{"compound": "matlockite-type BaHCl(001)/cubic antiperovskite Ca3PN(100) interface", "method": "r²SCAN+rVV10", "interfacial work of separation [J m-2]": 0.493, "smallest cross-interface atomic separation [Å]": 2.72, "interface dipole Δ [eV]": 0.842}
{"compound": "cubic SrTiO3(100)/tetragonal SrTiN2(001) interface", "method": "r²SCAN+rVV10", "interfacial work of separation [J m-2]": 3.20, "smallest cross-interface atomic separation [Å]": 2.05, "interface dipole Δ [eV]": 2.71}
{"compound": "Fm-3m NbN(100) on R-3m GeSb2Te4(0001)", "method": "r²SCAN+rVV10", "remark": "this method failed a lab check: work of separation", "interfacial work of separation [J m-2]": 0.70}
{"compound": "monoclinic HfO2(10-1)/trigonal BaMg2P2(10-11) interface", "method": "r²SCAN+rVV10", "interfacial work of separation [J m-2]": 1.14, "smallest cross-interface atomic separation [Å]": 1.90, "interface dipole Δ [eV]": 0.06}
{"compound": "hexagonal C(0001)/D0a Cu3Al(001) interface", "method": "r²SCAN+rVV10", "interfacial work of separation [J m-2]": 0.47, "smallest cross-interface atomic separation [Å]": 2.95, "CPD [eV]": -0.49}
{"compound": "cubic LaMg(100)/tetragonal TiAl3(001) interface", "method": "r²SCAN+rVV10", "interfacial work of separation [J m-2]": 2.17, "smallest cross-interface atomic separation [Å]": 2.79, "CPD [eV]": -1.81}
{"compound": "hexagonal Zr5Si3(0001)/rhombohedral Bi2Te3(0001) interface", "method": "r²SCAN+rVV10", "remark": "this method failed a lab check: work of separation", "interfacial work of separation [J m-2]": 1.98}
{"compound": "α-Al(100)/hexagonal Yb3Si5(10-10) interface", "method": "r²SCAN+rVV10", "interfacial work of separation [J m-2]": 1.71, "smallest cross-interface atomic separation [Å]": 2.48}
{"compound": "delafossite PtCoO2(0001)/cubic TaIr3(111) interface", "method": "r²SCAN+rVV10", "interfacial work of separation [J m-2]": 6.61, "smallest cross-interface atomic separation [Å]": 2.73, "CPD [eV]": 0.0734}
{"compound": "cubic LaAlO3(100)/tetragonal SnO(001) interface", "method": "r²SCAN+rVV10", "interfacial work of separation [J m-2]": 0.69, "smallest cross-interface atomic separation [Å]": 2.11, "interface dipole Δ [eV]": -1.40}
{"compound": "R-3c Zr3O(0001) on P63mc AlN(11-20)", "method": "r²SCAN+rVV10", "remark": "this method failed a lab check: work of separation", "interfacial work of separation [J m-2]": 2.88}
{"compound": "tetragonal ZrSiS(001)/tetragonal ZnSnP2(100) interface", "method": "r²SCAN+rVV10", "remark": "this method failed a lab check: work of separation", "interfacial work of separation [J m-2]": 0.230}
{"compound": "cubic PbS(111)/α-BaCu2Se2(101) interface", "method": "r²SCAN+rVV10", "interfacial work of separation [J m-2]": 0.704, "smallest cross-interface atomic separation [Å]": 3.04, "interface dipole Δ [eV]": -1.14}
{"compound": "P-3m1 MgCl2(0001) on P-3m1 Ba5Ta4O15(0001)", "method": "r²SCAN+rVV10", "interfacial work of separation [J m-2]": 0.231, "smallest cross-interface atomic separation [Å]": 3.32, "interface dipole Δ [eV]": 0.167}
{"compound": "tetragonal HfH2(101)/monoclinic AlGa3N4(010) [wurtzite (11-20)] interface", "method": "r²SCAN+rVV10", "remark": "this method failed a lab check: work of separation", "interfacial work of separation [J m-2]": 1.90}
{"compound": "orthorhombic SiSe2(100)/orthorhombic LaInO3(110) interface", "method": "r²SCAN+rVV10", "interfacial work of separation [J m-2]": 0.22, "smallest cross-interface atomic separation [Å]": 2.60, "interface dipole Δ [eV]": 0.29}
{"compound": "yellow TlI(001)/cubic GaAs(110) interface", "method": "r²SCAN+rVV10", "interfacial work of separation [J m-2]": 0.441, "smallest cross-interface atomic separation [Å]": 2.74, "interface dipole Δ [eV]": -0.806}
{"compound": "orthorhombic CaSnO3(001)/hexagonal Si3N4(10-10) interface", "method": "r²SCAN+rVV10", "interfacial work of separation [J m-2]": 1.99, "smallest cross-interface atomic separation [Å]": 1.66, "interface dipole Δ [eV]": -1.98}
{"compound": "Ag(001) on LiTaO3(10−10) (lithium niobate structure)", "method": "r²SCAN+rVV10", "remark": "this method failed a lab check: a work of adhesion's change between two substrates", "interfacial work of separation [J m-2]": 0.67, "adhesion work (no more than twice the surface energy of the metal) [J m-2]": 0.67, "Young–Dupré contact angle [°]": 119}
{"compound": "cubic Mo3Si(111)/trigonal Sb2Te(0001) interface", "method": "r²SCAN+rVV10", "interfacial work of separation [J m-2]": 2.61, "smallest cross-interface atomic separation [Å]": 2.70, "CPD [eV]": -0.180}
{"compound": "trigonal Sb2Te(0001)/trigonal Ti6O(0001) interface", "method": "r²SCAN+rVV10", "interfacial work of separation [J m-2]": 2.28, "smallest cross-interface atomic separation [Å]": 2.72, "CPD [eV]": -0.07}
{"compound": "P63/mmc Zr2N2S(0001) on F-43m InSb(110), fit 2", "method": "r²SCAN+rVV10", "interfacial work of separation [J m-2]": 0.473, "smallest cross-interface atomic separation [Å]": 2.29, "interface dipole Δ [eV]": -0.0295}
{"compound": "P4/mmm MnPt(110) on F-43m BN(110)", "method": "r²SCAN+rVV10", "remark": "this method failed a lab check: work of separation", "interfacial work of separation [J m-2]": 1.88}
{"compound": "hexagonal Nb2GaC(0001)/hexagonal WC(10-11) interface", "method": "r²SCAN+rVV10", "interfacial work of separation [J m-2]": 5.47, "smallest cross-interface atomic separation [Å]": 2.36, "CPD [eV]": 0.587}